Calculated properties

ScP2O6F in I-42d by DFT-r2SCAN => total spin moment per formula unit 0.00 μB
TiPd3Zn2 in P2/m by DFT-r2SCAN (remark: the magnetic order is undecided) => total magnetic moment 0.00 μB per formula unit
Mg2MnGa3 in R-3m by r2SCAN+rVV10 => net magnetic moment 0.00 μB/formula unit
SrCo2Si2O8 in C2 by DFT-r2SCAN (remark: another spin order may be lower) => net moment 8.00 μB/formula unit
CeCu3Co4O12 in Im-3 by r2SCAN+U => magnetic moment per formula unit 0.51 μB
MnCo2Au in Pmm2 by LDA (VWN) (remark: another spin order may be lower) => net magnetic moment 6.87 μB per formula unit
Mg2FeCuGa4 in Amm2 by DFT-r2SCAN => magnetic moment 0.00 μB/formula unit
KTaN2 in R3 by DFT-r2SCAN => magnetic moment 0.00 μB/formula unit
ThOs in Pm-3m by r2SCAN+rVV10 => M_tot per f.u. 0.00 μ_B
Hf3Sn2B4 in P-6m2 by DFT-PBEsol => net magnetic moment 0.00 μB per formula unit
BaCrF5 in P212121 by r2SCAN+U => M_tot per f.u. 0.00 μ_B
Gd3Al5O12 in Ia-3d by DFT-HSE06 (remark: other calculations of this phase find no net moment) => total magnetic moment 21.0 μB/formula unit
FeB-type ZrGe by DFT-PBE => M_tot per f.u. 0.00 μ_B
Mn3SeS2 in Imm2 by r2SCAN+rVV10 => net moment 0.00 μB/formula unit
Pd2I3Br in P-4 by DFT-r2SCAN => total magnetic moment per formula unit 0.00 μB
HfTaB2 in Amm2 by DFT-r2SCAN => total spin moment 0.00 μB/formula unit
Co2NiIn2 in R3m by DFT (LDA) (remark: another spin order may be lower) => total spin moment per formula unit 2.69 μB
Gd3OsAl3Ge2 in P-62m by DFT-r2SCAN => total spin moment per formula unit 21.43 μB
TiPdSn in P-4m2 by DFT-PBEsol => total magnetic moment 0.00 μB/formula unit
CaZrGe2O7 in C2 by DFT-HSE06 => net magnetic moment 0.00 μB per formula unit
Cs2LiCoF6 in R-3m by PBE+U (remark: another spin order may be lower) => total magnetization 4.0 μB per formula unit
MnFe8Ni3 in Pmmm by HSE03 (remark: another spin order may be lower) => net moment 31.42 μB/formula unit
CeRuBN in P4/nmm by DFT-r2SCAN => magnetic moment per formula unit 0.82 μB
Li3Ti4O8 in R-3m by DFT-r2SCAN => total spin moment 0.00 μB/formula unit